Calculated properties

Compound	Symmetry	Case	measured	Functional	Remark	Result
Ba3ZnNb2O9	P-3m1	O vacancy, site 6i at 0.17 0.83 0.68	-	DD-RSH-CAM	further charges may be stable	(2+/1+) CTL above the VBM 4.30 eV; (2+/1+) CTL below the CBM 1.07 eV; (1+/0) CTL above the VBM 4.60 eV; (1+/0) CTL below the CBM 0.77 eV
GaVO$_2$	#166	(0001) surface plane, a half layer of Ga termination above O	-	r²SCAN	-	surface formation energy 0.62 J/m^2
K$_2$Zr(BO$_3$)$_2$	#166	neodymium incorporated on the potassium sublattice	-	r²SCAN with HSE06 band edges	further charges may be stable; 4f levels left out	(2+/1+) CTL above the VBM 4.31 eV; (2+/1+) CTL below the CBM 0.98 eV; (1+/0) CTL above the VBM 4.61 eV; (1+/0) CTL below the CBM 0.68 eV
CoSn$_2$I$_6$	#12	-	-	rVV10	-	V/N 38.4 A^3/atom
Ag$_2$AsSe$_3$	#2	(1 0 1) surface plane	-	r²SCAN	-	surface formation energy 0.20 J/m^2
Bi$_2$Ge$_2$O$_7$	#12	-	-	LDA	-	calculated direct band gap 1.969 eV
NiP$_2$O$_6$	#15	-	-	r²SCAN+U	-	maximum spin moment within an atomic sphere 1.74 μB
HfVI6	P-31m	-	-	r²SCAN+U+rVV10	-	formation enthalpy -0.93 eV per atom
Tl$_2$CeScTe$_4$	#10	-	-	r²SCAN+rVV10	-	electron DOS effective mass 1.7 m₀; effective conduction band density of states (300 K) 5.5e+19 cm^-3; ΔE to next CB (same spin) 0.09 eV; hole effective mass 1.8 m₀; m$_{dh}$* 0.93 m₀; VB effective density of states at 300 K 2.3e+19 cm^-3
La3Zn2Sn	P-3m1	-	-	r²SCAN	-	hyperbolic bandwidth 0.00 eV; average interband contribution to Im(ε) in the 800–2500 nm range 37
scheelite-type AgIO$_4$	-	-	-	r²SCAN	-	Fröhlich polaron constant α of conduction electrons 1.41; binding energy of the electron polaron 40 meV; electron polaron mass 0.47 m₀; Fröhlich α (holes) 3.93; binding energy E$_{pol}$ of a hole polaron 118 meV; hole-polaron mass m$_{pol}$ 8.9 m₀
CaZnHf$_2$N$_4$	#8	-	-	r²SCAN	-	density 8.62 g/cm³; E$_{coh}$ 5.91 eV per atom
ThCrB4	Pbam	-	-	r²SCAN	-	ε$_2$^inter(3 eV) 13; ε$_2$^inter(5 eV) 11
Sr$_3$LuBi$_3$	#161	-	-	derived from AMSET without the carriers' screening of phonons (r²SCAN's bands fitted to HSE06's, with spin-orbit coupling), and from the phonons' Boltzmann equation (r²SCAN+rVV10)	-	dimensionless figure of merit at 600 K, optimised over electron concentration, with the phonon thermal conductivity scaled from 300 K 0.56
InGaO$_3$	#36	+2% (010) biaxial strain	unstrained InGaO3 (β-Ga2O3 type, C2/m): band gap = 3.3 eV (approximate)	HSE06+D3	-	calculated energy gap 3.18 eV
Sc$_2$ZrAg	#44	-	-	r²SCAN	-	calculated energy gap 0.00 eV
NASICON-type NaZr$_2$(PO$_4$)$_3$	-	conduction electrons	-	HSE06+SOC	The electrons are so heavy that they may hop rather than move in bands, which the calculation assumes	peak thermoelectric power factor per relaxation time at 300 K 4.5 ×10¹⁰ W/(m K² s); peak thermoelectric power factor per relaxation time at 600 K 5.0 ×10¹⁰ W/(m K² s); peak thermoelectric power factor per relaxation time at 900 K 6.1 ×10¹⁰ W/(m K² s)
monolayer BiOI on RhTe2	-	-	-	r²SCAN+rVV10	-	unrelaxed work of separation W$_{sep}$ 0.239 J/m^2; equilibrium interlayer distance d$_{eq}$ 3.60 Å; contact work function 5.19 eV; vacuum-level shift ΔE$_{vac}$ upon sheet adsorption -0.225 eV
Ba$_{13}$Sn$_8$Si$_6$As$_{22}$	#121	arsenic-on-silicon antisite defect, 4d site at (0, 0.5, 0.25)	-	r²SCAN+rVV10 with HSE06 band edges	-	full width at half maximum of the emission band at 300 K for hole capture at charge 0 0.23 eV
hexagonal ScB$_2$(10$\bar{1}$1)/body-centered cubic W(110) stack	-	-	-	r²SCAN+rVV10	-	work of separation W$_{sep}$ 4.46 J/m^2; shortest film–substrate distance 2.30 Å; contact potential -1.13 eV
Pd$_6$AsS	#26	-	-	HSEsol	-	V/N 15.1 A^3/atom
Mg2SnGeN4	I-4	-	-	r²SCAN	-	density 4.795 g/cm³; nearest-neighbor distance averaged over all atoms 1.953 Å; lattice parameter along the a axis 4.750 Å; cell parameter along the c axis 9.086 Å; average distance from the Mg site to its 4 nearest neighbors 2.091 Å
CuRhSe$_2$S$_2$	#14	-	-	r²SCAN	-	density 6.12 g/cm³; energy relative to competing phases 51 meV atom⁻¹; E$_{coh}$ 3.72 eV per atom; density of states at the Fermi level 0.35 per eV per atom
Ca5VN5	Pbcm	at 600 K	-	r²SCAN	-	κ$_L$ along a in a single 100 nm grain 2.1 W m-1 K-1; b-axis κ$_{ph}$ within one 100 nm crystallite 2.1 W m-1 K-1; κ$_L$ along c in a single 100 nm grain 2.4 W m-1 K-1